First-principles data

[DFT (r2SCAN)] SrPdPtSn2 (space group P4/nmm): per-atom electron population of the occupied Sn(5p) states = 2.9, Sn 5p-band center vs. E_F (occupied states) = -3.03 eV
[r2SCAN+rVV10] monoclinic C13H9AgN4O3 (space group No. 9): per-atom electron population of the occupied Ag(4d) states = 9.8, DOS-weighted average of E − E_VBM over occupied Ag 4d states = -1.77 eV, per-atom electron population of the occupied C(2p) states = 2.7, DOS-weighted average of E − E_VBM over occupied C 2p states = -5.33 eV, per-atom electron population of the occupied O(2p) states = 4.5, DOS-weighted average of E − E_VBM over occupied O 2p states = -3.32 eV